{"formula": "hexagonal Y2PdAs2", "sg": "P63mc, hexagonal", "xc": "r²SCAN", "average Bader volume of Y [Å³]": 15.6, "average Bader volume of Pd [Å³]": 20.4, "average Bader volume of As [Å³]": 29.2}
{"formula": "tetragonal MnFe3Si8", "sg": "P4/mmm, tetragonal", "xc": "r²SCAN", "formation enthalpy [eV atom⁻¹]": -0.20}
{"formula": "rhombohedral Ni3Pt2Cm4Hf5Ge4As2F10", "sg": "R3m, rhombohedral", "xc": "HSE", "Young's modulus calculated with HSE06 [GPa]": 119, "elastic shear modulus μ at the HSE06 level [GPa]": 44, "bulk modulus K at the HSE06 level [GPa]": 130, "acoustic impedance [MRayl]": 44.9}
{"formula": "beta-cristobalite SiO2", "sg": "I-42d, tetragonal", "case": "sheared by +1.2% between the [110] and [001] axes", "xc": "GGA-PBEsol", "lowest zone-center optical phonon frequency (negative if imaginary) [cm^-1]": 128.8, "mean phonon thermal conductivity κph at a temperature of 300 K [W/mK]": 8.466, "lattice thermal conductivity perpendicular to the c axis at 300 K [W/mK]": 8.637, "c-axis lattice thermal conductivity at 300 K [W/mK]": 8.124, "direction-averaged lattice contribution to the thermal conductivity at 300 K with every element isotopically pure [W/mK]": 8.479, "experiment": "unstrained SiO2 (amorphous, vitreous silica): thermal conductivity = 1.38 W/(m K) (298 K); unstrained SiO2 (α-quartz, P3121): thermal conductivity = 6.5 W/(m K) (single crystal, in the basal plane), thermal conductivity = 12.1 W/(m K) (single crystal, along c)"}
{"formula": "orthorhombic YTiNi2", "sg": "Amm2, orthorhombic", "case": "NM calculation", "xc": "r²SCAN", "V/N [Å³/atom]": 16.7}
{"formula": "tetragonal Ca3VO4", "sg": "I4/mmm, tetragonal", "case": "temperature: 300", "xc": "r2SCAN+U", "4ph share of the scattering rate of heat-carrying phonons (r2SCAN+U, 300 K) [%]": 12, "MFP above which phonons contribute half of κL at 300 K from the Boltzmann transport equation with r²SCAN+U [nm]": 174.9}
{"formula": "rhombohedral CdInAsS", "sg": "R3m, rhombohedral", "case": "yttrium at the cadmium position, in the growth regime where the defect forms most readily", "xc": "r2SCAN+rVV10 with HSE06 band edges", "ΔEf(q = +1) with the Fermi energy at the VBM [eV]": 0.58, "ΔEf(q = 0) with the Fermi energy at the VBM [eV]": 1.49}
{"formula": "orthorhombic Ir2Se2BrCl", "sg": "Pmm2, orthorhombic", "xc": "r2SCAN+rVV10", "calculated electronic band gap [eV]": 0.00}
{"formula": "Li4RhSbO6", "sg": "C2", "xc": "r²SCAN", "electron effective mass along a direction 3° from [101] [m0]": 2.5, "effective electron mass in the b direction [m0]": 4.2, "electron effective mass along a direction 3° from [10−1] [m0]": 4.3}
{"formula": "orthorhombic AlNbO4", "sg": "Pbcn, orthorhombic", "case": "conduction electrons", "xc": "HSE06 + spin-orbit coupling", "peak relaxation-time-normalized power factor at 300 K [×10¹⁰ W/(m K² s)]": 13, "peak relaxation-time-normalized power factor at 600 K [×10¹⁰ W/(m K² s)]": 26, "peak relaxation-time-normalized power factor at 900 K [×10¹⁰ W/(m K² s)]": 35}
{"formula": "GaS/arsenene bilayer", "xc": "r2SCAN+rVV10", "interlayer binding energy [meV Å⁻²]": 11.5, "interlayer distance [Å]": 3.63, "interlayer dipole step [eV]": -0.0789}
{"formula": "tetragonal Y5Bi4Te", "sg": "I4/m, tetragonal", "xc": "r2SCAN+rVV10", "Vzz at the Bi nucleus [×10²¹ V/m²]": -2.85, "Bi quadrupolar asymmetry parameter ηQ": 0.26, "magnitude of e²qQ/h at the Bi site [MHz]": 29.1, "highest nuclear quadrupole resonance frequency of bismuth [MHz]": 4.82, "Vzz at the Te nucleus [×10²¹ V/m²]": -0.56, "Te quadrupolar asymmetry parameter ηQ": 0.00}
{"formula": "monoclinic Pd8Cu3", "sg": "C2/m, monoclinic", "xc": "r²SCAN", "shortest Pd–Cu bond length [Å]": 2.67, "distance between nearest palladium atoms [Å]": 2.67}
{"formula": "cubic Ba2LaAsO6", "sg": "Fm-3m, cubic", "case": "T = 300 K", "xc": "r²SCAN", "50% quantile of the κL-weighted phonon frequency distribution [cm^-1]": 84, "90% quantile of the κL-weighted phonon frequency distribution [cm^-1]": 210}
{"formula": "orthorhombic SrLa3Sb4", "sg": "Cmmm, orthorhombic", "xc": "r2SCAN+rVV10", "crystal density [g cm⁻³]": 5.81, "E_compound − E_competing phases [meV atom⁻¹]": 66, "atomization energy per atom [eV atom⁻¹]": 4.59, "density of states at the Fermi energy [per eV per atom]": 0.61}
{"formula": "Er3Al5O12 garnet", "xc": "r²SCAN", "centroid of the Er-projected phonon DOS [cm^-1]": 141, "centroid of the Al-projected phonon DOS [cm^-1]": 460, "centroid of the O-projected phonon DOS [cm^-1]": 492}
{"formula": "monoclinic Pb3SnBr6Cl2", "sg": "C2/m, monoclinic", "xc": "r2SCAN+rVV10", "me* (DOS) [m0]": 0.49, "effective density of states at the conduction band edge at 300 K [per cm³]": 8.6e+18, "energy offset of the second conduction band from the first [eV]": 0.12, "effective mass (holes) [m0]": 1.2, "density-of-states mass md* for holes [m0]": 1.3, "VB effective density of states at 300 K [per cm³]": 3.8e+19}
{"formula": "orthorhombic YPS", "sg": "Pnma, orthorhombic", "case": "(001) slab", "xc": "r²SCAN", "surface ionization energy [eV]": 5.68}
{"formula": "monoclinic SnMo2O6", "sg": "P21/c, monoclinic", "xc": "r2SCAN+U", "crystal density [g cm⁻³]": 6.37, "E_compound − E_competing phases [meV atom⁻¹]": 24}
{"formula": "orthorhombic BiVO4", "sg": "Pnna, orthorhombic", "xc": "r²SCAN", "first-order pressure coefficient of the electronic gap [meV/GPa]": -34.2, "calculated derivative of the band gap with respect to ln V [eV]": 2.39, "calculated hydrostatic deformation potential of the lowest direct gap (dE/d ln V) [eV]": 2.65, "B [GPa]": 69.9, "experiment": "BiVO4 (C2/c): bulk modulus = 150 GPa"}
{"formula": "cubic PtInSn", "sg": "F-43m, cubic", "xc": "r²SCAN", "interband ε2 at 0.5 eV": 30, "interband ε2 at 0.75 eV": 25, "interband ε2 at 1 eV": 17, "interband ε2 at 1.25 eV": 14, "interband ε2 at 1.5 eV": 13, "interband ε2 at 2 eV": 12}
{"formula": "B-Ta2O5", "case": "gold at the tantalum position", "xc": "r2SCAN with HSE06 band edges", "number of unpaired electrons (q = -3)": 1, "number of unpaired electrons (q = -4)": 0.00}
{"formula": "trigonal YTiSbO6", "sg": "P-31c, trigonal", "case": "T = 300 K", "xc": "r²SCAN", "lattice thermal conductivity (kL) [W/mK]": 8.1, "lattice thermal conductivity κl in the absence of isotopic disorder [W/mK]": 8.1, "lattice thermal conductivity of a polycrystal with 100 nm grains [W/mK]": 5.3, "lattice contribution to the thermal diffusivity [mm²/s]": 3.3, "CV [MJ/(m³ K)]": 2.47, "heat-capacity-weighted anharmonic phonon linewidth as a percentage of frequency": 1.7}
{"formula": "hexagonal MoRu3", "sg": "P-6m2, hexagonal", "case": "dilute Sb dopant", "xc": "r²SCAN", "solution energy of Sb [eV]": 0.18, "dissolution energy of antimony at saturation [eV]": 0.59, "Sb impurity relaxation volume Ω_rel [Å³]": 5.9}